Within DFT-r2SCAN, ScMoB4 [Immm] is found to have a volume of 9.1 Å³ per atom. Within DFT-PBEsol, Be₃CdZn₂Te₆ [P3m1, No. 156] is found to have a volume of 25.9 Å³ per atom. C2Cl4N3P [Cmcm] (-2% uniaxial strain along [001]) was studied in rVV10, where its volume equals 18.7 Å³ per atom. ordered Mg₀.₂Cd₀.₈Se₀.₂Te₀.₈ [R3m, No. 160] was studied in r²SCAN50, where its volume equals 32.8 Å³ per atom. Within DFT-r2SCAN, Y₂NiIn₈ [P4/mmm, No. 123] is found to have a volume of 23.0 Å³ per atom. Within DFT-PBEsol, Hf₃Mo₂Pd [P4/mmm, No. 123] is found to have a volume of 17.7 Å³ per atom. Ni₁₅S₃₂ [C2/m, No. 12] was studied in DFT-r2SCAN, where its volume equals 15.8 Å³ per atom. WRu₂Co [Pmm2, No. 25] was studied in DFT-r2SCAN, where its volume equals 13.2 Å³ per atom. Within r²SCAN+rVV10, Cs₂Rb₃BaCl₆ [C2/m, No. 12] is found to have a volume of 36.5 Å³ per atom. tetracyanoethylene (C₆N₄) [P2₁/c, No. 14] was studied in SevenNet-l3i5+D3(BJ) (machine-learned potential), where its volume equals 15.5 Å³ per atom. Within DFT-HSE06, Sr2AlSbO6 [I4/m] is found to have a volume of 11.7 Å³ per atom. YFeSiH [P4/nmm, No. 129] was studied in DFT-r2SCAN, where its volume equals 14.1 Å³ per atom.